Calculated properties

* Mg(V0.375Al0.625)2O4 (I41/amd), substitutionally disordered alloy: r2SCAN+U mean magnitude of m_s(V) inside atomic spheres 1.51 μB
* Ba3CrO6 (Cmc21): GLLB-SC calculated E_g,dir − E_g (GLLB-SC) 0.01 eV
* C17H17ClIN3O (Cc): r2SCAN+rVV10 average partial charge on carbon by Bader partitioning 0.13 e, average partial charge on hydrogen by Bader partitioning 0.09 e, average partial charge on oxygen by Bader partitioning -1.16 e, average partial charge on nitrogen by Bader partitioning -0.55 e, average partial charge on iodine by Bader partitioning -0.75 e, average partial charge on chlorine by Bader partitioning -0.25 e
* MnFe2Ga3 (Cmmm): r2SCAN crystal elongation from the Wulff construction 1.1, flatness of the equilibrium crystal shape 1.01, average surface energy of the equilibrium crystal shape 1.27 J/m^2, formation energy at a particle size of 5 nm -0.011 eV atom⁻¹, sphericity (Wulff construction) 0.88
* BiNbO4 (bismuth orthoniobate) (Cmc21), holes: r2SCAN + SOC (PF/τ)_max (300 K) 14 ×10¹⁰ W/(m K² s), (PF/τ)_max (600 K) 36 ×10¹⁰ W/(m K² s), (PF/τ)_max (900 K) 45 ×10¹⁰ W/(m K² s)
* YZr2Co2 (I4/mmm): r2SCAN + SOC magnetic anisotropy constant K -0.018 MJ/m³, E_MCA -0.0055 meV per magnetic atom
* wurtzite-stannite copper cadmium germanium sulfide: vdW-DF3-opt2 E_form -0.45 eV atom⁻¹
* Hf4CuSi (P4/mcc), Y substituting for Hf (YHf), 1-in-16 replacement: r2SCAN substitutional energy 0.78 eV
* Ta2Nb2As5P3 (P1): r2SCAN cell volume per atom 17.4 Å³ per atom
* Zr3Nb2Ga3 (P63/mcm): r2SCAN cell volume per atom 18.9 Å³ per atom
* TaNbVMo (Imm2): r2SCAN electric field gradient V_zz at Ta -6.75 ×10²¹ V/m², Ta-site field-gradient asymmetry parameter 0.19, Ta quadrupolar coupling magnitude 518 MHz, highest Ta NQR frequency 110 MHz, electric field gradient V_zz at Nb -2.47 ×10²¹ V/m², Nb-site field-gradient asymmetry parameter 0.35
* VPS3 (vanadium phosphorus trisulfide) (C2/m), temperature: 300: Boltzmann equation in r2SCAN+rVV10 (remark: without scattering by spins) direction-averaged lattice thermal conductivity κ_L at 300 K from dispersion-corrected r2SCAN 19.6 W/mK, lattice thermal conductivity along the least conductive direction at 300 K (BTE, r2SCAN) 2.42 W/mK, ratio of maximum to minimum directional lattice thermal conductivity at 300 K from the Boltzmann transport equation with the r2SCAN functional 12.10
* CsTl2F3 (Pmc21): r2SCAN+rVV10 F 2p orbital occupancy per atom 5.7, fluorine 2p band centre (filled states only, valence band top at zero) -2.67 eV
* Pb7SeCl12 (R-3): r2SCAN+rVV10 E_form -1.28 eV atom⁻¹
* V4MoSe10 (R3m): r2SCAN+rVV10 E_form -0.83 eV atom⁻¹
* Co2NiSn4 (R-3m), cell parameters taken from Co2AgSn4: BLYP density of states within about 0.2 eV of the Fermi energy 0.900 states/eV per atom